Calculated properties

Task: estimate the PBE result for yttrium scandium silicide (YSc₄Si₃) in Cmcm.
Answer: total spin moment 0.00 μB/formula unit

Task: estimate the PBEsol result for calcium cobalt ruthenium phosphide (CaCo₃Ru₃P₄) in P6̄m2.
Answer: total spin moment 0.00 μB/formula unit

Q: What does r2SCAN+rVV10 give for nickel diarsenate in P3̄?
A: The total spin moment is 0.00 μB/formula unit.

Q: What does PBEsol give for CCr₂Ge₂La in P4/mmm (remark: another spin order may be lower)?
A: The total spin moment is 1.03 μB/formula unit.

Q: What does vdW-DF-cx give for SSeSi in P2₁/c?
A: The total spin moment is 0.00 μB/formula unit.

Task: estimate the r2SCAN+rVV10 result for holmium osmium germanide (Ho₄OsGe) in Pnma (remark: 4f moments left out).
Answer: total spin moment 0.00 μB/formula unit

Task: estimate the r2SCAN+rVV10 result for indium tantalum fluoride (InTaF₈) in Cmmm.
Answer: total spin moment 0.00 μB/formula unit

Q: What does r²SCAN give for Na3BeH5 in I4/mcm?
A: The total spin moment is 0.00 μB/formula unit.

Task: estimate the PBEsol+U result for KGdS2 in R-3m (remark: other calculations of this phase find no net moment).
Answer: total spin moment 7.0 μB/formula unit

Task: estimate the PBE+U result for Cu₃I₆O₁₈V in P1̄ (remark: another spin order may be lower).
Answer: total spin moment 1.99 μB/formula unit

Task: estimate the PBEsol result for WC-type zirconium monotelluride.
Answer: total spin moment 0.00 μB/formula unit

Task: estimate the r²SCAN result for intermetallic KPtGa₆ in P4/nmm.
Answer: total spin moment 0.00 μB/formula unit

Q: What does r²SCAN give for vanadium tungsten tin arsenide (V₃W₁₃SnAs) in Amm2 (remark: the magnetic order is undecided)?
A: The total spin moment is 0.00 μB/formula unit.

Q: What does PBEsol+SOC give for MoTlOI4 in C2 (remark: not the ground state)?
A: The total spin moment is 0.88 μB/formula unit.

Q: What does PBE give for gadolinium dicarbide in P4₂/mnm?
A: The total spin moment is 0.00 μB/formula unit.

Q: What does r²SCAN give for Mg2BeN2 in P21/c?
A: The total spin moment is 0.00 μB/formula unit.